DFT results

## BeLuKSe3 (Cmcm, #63)
r²SCAN+rVV10 results
a-axis hole mass mh,a: 0.22 m₀
hole mass parallel to the c-axis: 3.0 m₀
effective mass of holes in the b direction: 3.2 m₀